{"formula": "monoclinic LiZr5P6", "sg": "#12", "xc": "DFT-r2SCAN", "free-carrier plasma energy without interband screening [eV]": 4.38, "minimum Drude plasma frequency over polarization directions [eV]": 4.05, "lowest plasmon energy [eV]": 18.47, "solar energy absorption of an opaque layer [%]": 52, "T_lum (film thickness 10 nm) [%]": 38, "width of the energy range where the principal components of Re ε differ in sign [eV]": 0.00}
{"formula": "monoclinic ZrAu9", "sg": "#12", "xc": "DFT-r2SCAN", "free-carrier plasma energy without interband screening [eV]": 4.41, "minimum Drude plasma frequency over polarization directions [eV]": 3.97, "−ε′/ε″ (633 nm)": 0.29, "solar energy absorption of an opaque layer [%]": 37, "T_lum (film thickness 10 nm) [%]": 22, "width of the energy range where the principal components of Re ε differ in sign [eV]": 0.00}
{"formula": "hexagonal CaPtZn", "sg": "#194", "xc": "DFT-r2SCAN", "free-carrier plasma energy without interband screening [eV]": 5.70, "minimum Drude plasma frequency over polarization directions [eV]": 4.57, "lowest plasmon energy [eV]": 7.10, "−ε′/ε″ (633 nm)": 0.25, "solar energy absorption of an opaque layer [%]": 41, "T_lum (film thickness 10 nm) [%]": 33}
{"formula": "Li2Pd3Al", "sg": "P-3m1", "xc": "DFT-r2SCAN", "free-carrier plasma energy without interband screening [eV]": 5.46, "minimum Drude plasma frequency over polarization directions [eV]": 5.13, "−ε′/ε″ (633 nm)": 0.75, "solar energy absorption of an opaque layer [%]": 30, "T_lum (film thickness 10 nm) [%]": 30, "width of the energy range where the principal components of Re ε differ in sign [eV]": 0.00}
{"formula": "tetragonal Ti2Ni3Zn", "sg": "#123", "xc": "DFT-r2SCAN", "free-carrier plasma energy without interband screening [eV]": 3.86, "minimum Drude plasma frequency over polarization directions [eV]": 3.60, "lowest plasmon energy [eV]": 14.53, "solar energy absorption of an opaque layer [%]": 44, "T_lum (film thickness 10 nm) [%]": 27, "width of the energy range where the principal components of Re ε differ in sign [eV]": 0.00}
{"formula": "orthorhombic YPd", "sg": "#63", "xc": "DFT-r2SCAN", "free-carrier plasma energy without interband screening [eV]": 4.76, "minimum Drude plasma frequency over polarization directions [eV]": 3.61, "lowest plasmon energy [eV]": 11.40, "−ε′/ε″ (633 nm)": 0.20, "solar energy absorption of an opaque layer [%]": 43, "T_lum (film thickness 10 nm) [%]": 32}
{"formula": "tetragonal ZrCrSi", "sg": "#129", "xc": "DFT-r2SCAN", "free-carrier plasma energy without interband screening [eV]": 3.32, "minimum Drude plasma frequency over polarization directions [eV]": 1.94, "lowest plasmon energy [eV]": 17.54, "solar energy absorption of an opaque layer [%]": 47, "T_lum (film thickness 10 nm) [%]": 24, "width of the energy range where the principal components of Re ε differ in sign [eV]": 0.00}
{"formula": "tetragonal Pd4Ag3Sb", "sg": "#139", "xc": "DFT-r2SCAN", "free-carrier plasma energy without interband screening [eV]": 5.45, "minimum Drude plasma frequency over polarization directions [eV]": 4.76, "−ε′/ε″ (633 nm)": 0.38, "solar energy absorption of an opaque layer [%]": 37, "T_lum (film thickness 10 nm) [%]": 30, "width of the energy range where the principal components of Re ε differ in sign [eV]": 0.00}
{"formula": "tetragonal Sr2Rh3PtSb4", "sg": "#115", "xc": "DFT-r2SCAN", "free-carrier plasma energy without interband screening [eV]": 4.26, "minimum Drude plasma frequency over polarization directions [eV]": 2.70, "lowest plasmon energy [eV]": 14.37, "−ε′/ε″ (633 nm)": 0.35, "solar energy absorption of an opaque layer [%]": 42, "T_lum (film thickness 10 nm) [%]": 45}
{"formula": "orthorhombic RuAu5Zn6", "sg": "#65", "xc": "DFT-r2SCAN", "free-carrier plasma energy without interband screening [eV]": 5.47, "minimum Drude plasma frequency over polarization directions [eV]": 4.31, "−ε′/ε″ (633 nm)": 0.58, "solar energy absorption of an opaque layer [%]": 31, "T_lum (film thickness 10 nm) [%]": 28, "width of the energy range where the principal components of Re ε differ in sign [eV]": 0.00}
{"formula": "monoclinic Ca3Cu2Zn4", "sg": "#12", "xc": "DFT-r2SCAN", "free-carrier plasma energy without interband screening [eV]": 4.79, "minimum Drude plasma frequency over polarization directions [eV]": 4.47, "lowest plasmon energy [eV]": 11.18, "−ε′/ε″ (633 nm)": 1.2, "solar energy absorption of an opaque layer [%]": 26, "T_lum (film thickness 10 nm) [%]": 36}
{"formula": "tetragonal MoCr5Si2", "sg": "#115", "xc": "DFT-r2SCAN", "free-carrier plasma energy without interband screening [eV]": 4.28, "lowest plasmon energy [eV]": 22.05, "solar energy absorption of an opaque layer [%]": 39, "T_lum (film thickness 10 nm) [%]": 13, "average interband dielectric loss factor ε″ over the 800–2500 nm band": 37}
{"formula": "monoclinic Sr2Au6ZnSn", "sg": "#12", "xc": "DFT-r2SCAN", "free-carrier plasma energy without interband screening [eV]": 4.07, "minimum Drude plasma frequency over polarization directions [eV]": 2.94, "−ε′/ε″ (633 nm)": 0.74, "solar energy absorption of an opaque layer [%]": 32, "T_lum (film thickness 10 nm) [%]": 31, "width of the energy range where the principal components of Re ε differ in sign [eV]": 0.00}
{"formula": "tetragonal BaPdIn3", "sg": "#107", "xc": "DFT-r2SCAN", "free-carrier plasma energy without interband screening [eV]": 5.00, "minimum Drude plasma frequency over polarization directions [eV]": 4.44, "lowest plasmon energy [eV]": 10.18, "−ε′/ε″ (633 nm)": 0.96, "solar energy absorption of an opaque layer [%]": 35, "T_lum (film thickness 10 nm) [%]": 40}
{"formula": "hexagonal YNi6P4", "sg": "#187", "xc": "DFT-r2SCAN", "free-carrier plasma energy without interband screening [eV]": 3.37, "minimum Drude plasma frequency over polarization directions [eV]": 3.02, "lowest plasmon energy [eV]": 20.03, "solar energy absorption of an opaque layer [%]": 47, "T_lum (film thickness 10 nm) [%]": 34, "width of the energy range where the principal components of Re ε differ in sign [eV]": 0.00}
{"formula": "tetragonal Pt12ZnSn3", "sg": "#123", "xc": "DFT-r2SCAN", "free-carrier plasma energy without interband screening [eV]": 2.23, "minimum Drude plasma frequency over polarization directions [eV]": 1.38, "lowest plasmon energy [eV]": 22.43, "solar energy absorption of an opaque layer [%]": 40, "T_lum (film thickness 10 nm) [%]": 11, "width of the energy range where the principal components of Re ε differ in sign [eV]": 0.00}
{"formula": "orthorhombic Mg8AuZn2", "sg": "#71", "xc": "DFT-r2SCAN", "free-carrier plasma energy without interband screening [eV]": 6.04, "minimum Drude plasma frequency over polarization directions [eV]": 5.63, "lowest plasmon energy [eV]": 11.26, "−ε′/ε″ (633 nm)": 0.79, "solar energy absorption of an opaque layer [%]": 24, "T_lum (film thickness 10 nm) [%]": 14}
{"formula": "orthorhombic BaCaZn10", "sg": "#47", "xc": "DFT-r2SCAN", "free-carrier plasma energy without interband screening [eV]": 5.04, "minimum Drude plasma frequency over polarization directions [eV]": 3.94, "lowest plasmon energy [eV]": 11.17, "−ε′/ε″ (633 nm)": 0.26, "solar energy absorption of an opaque layer [%]": 31, "T_lum (film thickness 10 nm) [%]": 16}
{"formula": "BaAg2In5", "sg": "Immm", "xc": "DFT-r2SCAN", "free-carrier plasma energy without interband screening [eV]": 4.82, "minimum Drude plasma frequency over polarization directions [eV]": 4.25, "lowest plasmon energy [eV]": 10.46, "−ε′/ε″ (633 nm)": 0.77, "solar energy absorption of an opaque layer [%]": 29, "T_lum (film thickness 10 nm) [%]": 20}
{"formula": "tetragonal Y2Pd3AuGe4", "sg": "#115", "xc": "DFT-r2SCAN", "free-carrier plasma energy without interband screening [eV]": 5.21, "minimum Drude plasma frequency over polarization directions [eV]": 4.74, "lowest plasmon energy [eV]": 14.82, "−ε′/ε″ (633 nm)": 0.41, "solar energy absorption of an opaque layer [%]": 40, "T_lum (film thickness 10 nm) [%]": 38}
{"formula": "orthorhombic Ca6Zn5Ge", "sg": "#65", "xc": "DFT-r2SCAN", "free-carrier plasma energy without interband screening [eV]": 4.20, "minimum Drude plasma frequency over polarization directions [eV]": 3.73, "lowest plasmon energy [eV]": 11.94, "−ε′/ε″ (633 nm)": 0.68, "solar energy absorption of an opaque layer [%]": 33, "T_lum (film thickness 10 nm) [%]": 39}
{"formula": "orthorhombic NbW2B4", "sg": "#71", "xc": "DFT-r2SCAN", "free-carrier plasma energy without interband screening [eV]": 6.35, "minimum Drude plasma frequency over polarization directions [eV]": 5.89, "−ε′/ε″ (633 nm)": 0.57, "solar energy absorption of an opaque layer [%]": 30, "T_lum (film thickness 10 nm) [%]": 19, "width of the energy range where the principal components of Re ε differ in sign [eV]": 0.00}
{"formula": "monoclinic Ti2Nb2C3", "sg": "#12", "xc": "DFT-r2SCAN", "free-carrier plasma energy without interband screening [eV]": 3.34, "minimum Drude plasma frequency over polarization directions [eV]": 2.82, "lowest plasmon energy [eV]": 22.52, "solar energy absorption of an opaque layer [%]": 46, "T_lum (film thickness 10 nm) [%]": 26, "width of the energy range where the principal components of Re ε differ in sign [eV]": 0.00}
{"formula": "orthorhombic Fe5Ni3", "sg": "#69", "xc": "DFT-r2SCAN", "free-carrier plasma energy without interband screening [eV]": 6.26, "lowest plasmon energy [eV]": 12.16, "−ε′/ε″ (633 nm)": 0.23, "solar energy absorption of an opaque layer [%]": 34, "T_lum (film thickness 10 nm) [%]": 20, "width of the energy range where the principal components of Re ε differ in sign [eV]": 0.00}
{"formula": "tetragonal NiPdPt2", "sg": "#123", "xc": "DFT-r2SCAN", "free-carrier plasma energy without interband screening [eV]": 6.98, "minimum Drude plasma frequency over polarization directions [eV]": 6.09, "lowest plasmon energy [eV]": 23.30, "−ε′/ε″ (633 nm)": 0.92, "solar energy absorption of an opaque layer [%]": 24, "T_lum (film thickness 10 nm) [%]": 21}
{"formula": "hexagonal Hf2InB", "sg": "#194", "xc": "DFT-r2SCAN", "free-carrier plasma energy without interband screening [eV]": 4.47, "minimum Drude plasma frequency over polarization directions [eV]": 2.34, "lowest plasmon energy [eV]": 15.92, "solar energy absorption of an opaque layer [%]": 47, "T_lum (film thickness 10 nm) [%]": 35, "width of the energy range where the principal components of Re ε differ in sign [eV]": 0.00}
{"formula": "monoclinic Sn6SbSe3S2", "sg": "#12", "xc": "r²SCAN+rVV10", "free-carrier plasma energy without interband screening [eV]": 3.15, "minimum Drude plasma frequency over polarization directions [eV]": 2.63, "lowest plasmon energy [eV]": 15.60, "solar energy absorption of an opaque layer [%]": 42, "T_lum (film thickness 10 nm) [%]": 11, "width of the energy range where the principal components of Re ε differ in sign [eV]": 0.00}
{"formula": "tetragonal Ba4Sn2F", "sg": "#139", "xc": "DFT-r2SCAN", "free-carrier plasma energy without interband screening [eV]": 2.09, "minimum Drude plasma frequency over polarization directions [eV]": 1.61, "lowest plasmon energy [eV]": 0.99, "width of the transparency window above the plasmon [eV]": 0.00, "solar energy absorption of an opaque layer [%]": 63, "T_lum (film thickness 10 nm) [%]": 46}
{"formula": "rhombohedral HfNi4Al3", "sg": "#166", "xc": "DFT-r2SCAN", "free-carrier plasma energy without interband screening [eV]": 4.74, "minimum Drude plasma frequency over polarization directions [eV]": 4.63, "lowest plasmon energy [eV]": 17.06, "solar energy absorption of an opaque layer [%]": 44, "T_lum (film thickness 10 nm) [%]": 31, "width of the energy range where the principal components of Re ε differ in sign [eV]": 0.00}
{"formula": "Hf7B4C4", "sg": "Immm", "xc": "DFT-r2SCAN", "free-carrier plasma energy without interband screening [eV]": 3.30, "minimum Drude plasma frequency over polarization directions [eV]": 1.38, "lowest plasmon energy [eV]": 21.43, "solar energy absorption of an opaque layer [%]": 52, "T_lum (film thickness 10 nm) [%]": 25, "width of the energy range where the principal components of Re ε differ in sign [eV]": 0.33}
{"formula": "tetragonal MgZrSn", "sg": "#129", "xc": "DFT-r2SCAN", "free-carrier plasma energy without interband screening [eV]": 3.30, "minimum Drude plasma frequency over polarization directions [eV]": 2.69, "lowest plasmon energy [eV]": 15.20, "solar energy absorption of an opaque layer [%]": 47, "T_lum (film thickness 10 nm) [%]": 23, "width of the energy range where the principal components of Re ε differ in sign [eV]": 0.00}
{"formula": "orthorhombic LaPdAl", "sg": "#57", "xc": "DFT-r2SCAN", "free-carrier plasma energy without interband screening [eV]": 2.99, "minimum Drude plasma frequency over polarization directions [eV]": 2.58, "lowest plasmon energy [eV]": 12.29, "−ε′/ε″ (633 nm)": 0.34, "solar energy absorption of an opaque layer [%]": 39, "T_lum (film thickness 10 nm) [%]": 28}